Simulation summary

1. TiPd8Zn2 in Immm: r2SCAN ε_2 at 3 eV excluding the intraband (Drude) term 14, ε_2 at 5 eV excluding the intraband (Drude) term 5.3
2. La6SnP2Se3 in C2/m: r²SCAN+rVV10 Re(ε) at 633 nm 4.2, imaginary part of the relative permittivity at 633 nm 4.7